First-principles data

| compound | symmetry | theory | remark | result |
|---|---|---|---|---|
| zirconium palladium hydride (Zr2PdH2) | I4/mmm, #139 | HISS | doubtful: it relaxed to a cell whose proportions differ from the given one's by over 8% | cell volume (Z = 2) 129.2 Å³ |
| lead strontium titanium oxide (PbSrTi2O6) | P4/mmm, #123 | PBEsol | - | volume of the conventional unit cell 119.2 Å³; number of formula units Z 1 |
| tantalum niobium phosphide (TaNbP2) | Pc, #7 | PBE | - | unit cell volume 127.6 Å³; number of formula units Z 2 |
| Li2CrF4 | C2/m | HSE06 | - | cell volume V (Z = 2) 160.8 Å³ |